DFT results

According to r2SCAN+D4, trigonal Zn$_4$S$_3$Se (P3m1) has a volume of the conventional unit cell of 321.8 Å³ and a number of atoms in the cell of 16. At the LDA level, tetragonal PbHgSSe (P4/mmm) shows a volume of the conventional unit cell of 93.51 Å³ and a number of atoms in the cell of 4. At the r2SCAN level, monoclinic technetium aluminum germanide (TcAlGe) (C2/c) shows a volume of the conventional unit cell of 170.2 Å³ and a number of atoms in the cell of 12. According to MACE-MPA-0 (machine-learned potential), cubic potassium lanthanum hafnium oxide (KLaHf$_2$O$_6$) (Fm$\bar{3}$m) has a volume of the conventional unit cell (Z = 4) of 560.7 Å³. At the PBEsol level, hexagonal Ti$_3$Mn$_3$GeSi$_2$ (P$\bar{6}$2m) shows a volume of the conventional unit cell of 116.5 Å³ and a number of atoms in the cell of 9. According to PET-OMat-S (machine-learned potential), tetragonal perovskite barium titanate has a volume of the conventional unit cell of 67.56 Å³ and a number of formula units Z of 1. At the PBEsol level, Pb2Hg3S4Se (Imm2) shows a volume of the conventional unit cell (Z = 2) of 590.9 Å³. At the optB86b-vdW level, 1T-platinum ditelluride shows a volume of the conventional unit cell (3 atoms) of 75.12 Å³. At the PBEsol level, Cs4Br2IClF4 (Amm2) shows a volume of the conventional unit cell (Z = 2) of 731.1 Å³. According to HSE06+D3, hexagonal sodium selenide (P6$_3$/mmc) has a volume of the conventional unit cell (6 atoms) of 146.6 Å³ and a volume per atom of 24.43 Å³. According to SevenNet-l3i5+D3(BJ) (machine-learned potential), tetragonal Mg$_2$STe (I$\bar{4}$2d) has a volume of the conventional unit cell of 429.9 Å³ and a number of atoms in the cell of 16. At the PBE level, tetragonal In$_2$PAs (P$\bar{4}$m2) shows a volume of the conventional unit cell of 112.0 Å³, a number of atoms in the cell of 4 and a volume per atom of 28.01 Å³. At the r2SCAN level, ZnGaAlTe4 (I-4) shows a volume of the conventional unit cell (14 atoms) of 433.6 Å³. According to r2SCAN, MnZn (Pm-3m) (remark: doubtful) has a volume of the conventional unit cell (2 atoms) of 28.84 Å³. At the r2SCAN level, α-quartz germanium dioxide shows a volume of the conventional unit cell (Z = 3) of 122.9 Å³. According to r2SCAN+rVV10, orthorhombic silica (Cmc2$_1$) has a volume of the conventional unit cell (72 atoms) of 1202 Å³.